First-principles data

Sm2PdO4 in Cmce was studied in r²SCAN shifted to the HSE06 gap (remark: 4f levels left out), where its calculated absorption threshold measured from the band-gap energy equals 0.84 eV, its threshold energy for direct absorption of 10 per micrometer equals 2.55 eV, its coefficient of direct absorption for 589 nm light equals 0.026 per μm and its limiting efficiency of a 0.5-micrometre-thick solar cell based on the direct absorption spectrum equals 8.1 %.

Within r²SCAN+rVV10 shifted to the HSE06 gap, Cs₂BaPb₂Se₄ in No. 12 is found to have a calculated absorption threshold measured from the band-gap energy of 0.32 eV, a threshold energy for direct absorption of 10 per micrometer of 2.76 eV, a coefficient of direct absorption for 589 nm light of 1.7 per μm and a limiting efficiency of a 0.5-micrometre-thick solar cell based on the direct absorption spectrum of 21.7 %.

Tl₂PtI₄Br₂ in No. 12 was studied in r²SCAN+rVV10 shifted to the HSE06 gap, where its calculated absorption threshold measured from the band-gap energy equals 0.55 eV, its threshold energy for direct absorption of 10 per micrometer equals 2.19 eV, its coefficient of direct absorption for 589 nm light equals 8.2 per μm and its limiting efficiency of a 0.5-micrometre-thick solar cell based on the direct absorption spectrum equals 17.2 %.

CaLaON in No. 123 was studied in r²SCAN shifted to the HSE06 gap, where its calculated absorption threshold measured from the band-gap energy equals 0.40 eV, its threshold energy for direct absorption of 10 per micrometer equals 2.64 eV, its coefficient of direct absorption for 589 nm light equals 6.4 per μm and its limiting efficiency of a 0.5-micrometre-thick solar cell based on the direct absorption spectrum equals 21.1 %.